Task: estimate the GGA-PBEsol result for ScPd<sub>2</sub>Ga (Fm-3m, No. 225).
Answer: lowest zone-center optical phonon frequency (negative if imaginary) 98.18 1/cm, mean linear thermal expansivity at 300 K 14.84 ×10⁻⁶ K⁻¹, Grüneisen coefficient at a temperature of 300 K 2.532, isobaric heat capacity at 300 K 100.16 J/(mol K) and S at 298.15 K 155.56 J/(mol K)

Q: What does PET-OMAD-S (machine-learned potential) give for SrRu<sub>2</sub>P<sub>2</sub> (I4/mmm, No. 139)?
A: The lowest zone-center optical phonon frequency (negative if imaginary) is 100.5 1/cm, the mean linear thermal expansivity at 300 K is 11.58 ×10⁻⁶ K⁻¹, the Grüneisen coefficient at a temperature of 300 K is 1.206, the isobaric heat capacity at 300 K is 112.15 J/(mol K) and the S at 298.15 K is 141.60 J/(mol K).

Task: estimate the self-consistent phonons (a learned potential corrected by r2SCAN, on DFT's structure as the potential relaxed it when warm) result for CsBa<sub>2</sub>InPa<sub>2</sub>O<sub>9</sub> (P-3m1, No. 164) (temperature: 300).
Answer: vibrational free energy F<sub>vib</sub> at T = 300 K (SCPH, r²SCAN-corrected ML potential) 0.3 meV atom⁻¹, lattice vibrational entropy at T = 300 K (SCPH, ML force field corrected to r2SCAN) 422 J/(mol K) and dynamical stabilization temperature (SCPH, r2SCAN-corrected potential) 120 K

Q: What does PBEsol, harmonic, at constant volume give for BaNbO2N (P4mm)?
A: The harmonic lattice specific heat at 298 K computed with the PBEsol functional is 100.5 J/(mol K).